Crystal	Space group	Functional	Result
trigonal AlGaN$_{2}$	P3m1	PBEsol	volume of the unit cell 131.1 Å³; number of formula units Z 3
tetragonal Sr$_{2}$HfCrO$_{6}$	P4/mmm	PBEsol	volume of the unit cell (10 atoms) 124.4 Å³
cubic ZrW$_{2}$	Fd$\bar{3}$m	PBEsol	volume of the unit cell (Z = 8) 435.3 Å³
Li2BrCl3	R-3m	r2SCAN	volume of the unit cell (hexagonal axes) 384.5 Å³; number of formula units Z 3
clinopyroxene magnesium metagermanate	C2/c	PBE	volume of the unit cell (Z = 8) 455.7 Å³
tetragonal SnGe$_{6}$Si	I$\bar{4}$	r2SCAN+rVV10	volume of the unit cell 376.6 Å³; number of formula units Z 2
trigonal LaNdO$_{3}$	P3m1	MACE-MPA-0 (machine-learned potential)	volume of the unit cell (Z = 1) 80.36 Å³
hexagonal diiron phosphide	P$\bar{6}$2m	r2SCAN	volume of the unit cell 98.55 Å³; number of atoms in the cell 9
monoclinic Ti$_{2}$SiGe	C2/m	LDA	volume of the unit cell 116.2 Å³; number of formula units Z 2
tetragonal SrLi$_{4}$Ge$_{3}$	P4/mmm	PBEsol	volume of the unit cell 162.5 Å³; number of formula units Z 1; volume per atom 20.31 Å³
Sn4Ge4SeSTe6	P-1	PBEsol	volume of the unit cell 430.2 Å³; number of atoms in the cell 16
tetragonal YScZr$_{6}$Cu$_{4}$	I4mm	HSEsol	volume of the unit cell 467.6 Å³; number of formula units Z 2
rhombohedral CsRbO	R3m	r2SCAN	volume of the unit cell (hexagonal axes) 283.7 Å³; number of atoms in the cell 9; volume per atom 31.52 Å³
trigonal AlScO$_{3}$	P3m1	PBE+D3(BJ)	volume of the unit cell 55.72 Å³; number of formula units Z 1
orthorhombic In$_{5}$AlP$_{6}$	Pmm2	r2SCAN	volume of the unit cell 297.5 Å³; number of formula units Z 1
PdFe	R-3m	MACE-MPA-0 (machine-learned potential)	volume of the unit cell (hexagonal axes, 6 atoms) 84.51 Å³
anti-La2O3-type Mg$_{3}$Sb$_{2}$	-	PET-OMat-S (machine-learned potential)	volume of the unit cell (Z = 1) 132.7 Å³
Si4C3Ge	Amm2	r2SCAN	volume of the unit cell (16 atoms) 201.7 Å³
H-phase Ti$_{2}$AlC	-	PET-MAD-S 1.6 (machine-learned potential)	volume of the unit cell (8 atoms) 111.1 Å³
cubic RbBaBi$_{6}$	Fm$\bar{3}$m	r2SCAN+rVV10	volume of the unit cell 1057 Å³; number of formula units Z 4; volume per atom 33.03 Å³
GaAl5As6	Cm	PET-MAD-S 1.6 (machine-learned potential)	volume of the unit cell (24 atoms) 549.8 Å³; volume per atom 22.91 Å³
Ba2WPN5	P21/m	r2SCAN	volume of the unit cell 662.0 Å³; number of atoms in the cell 36
orthorhombic Cs$_{2}$CaI$_{3}$Cl	Immm	HSE06	volume of the unit cell (Z = 2) 662.3 Å³; volume per atom 47.31 Å³
monoclinic PtAl$_{3}$	C2/m	PBE	volume of the unit cell 124.8 Å³; number of atoms in the cell 8; volume per atom 15.60 Å³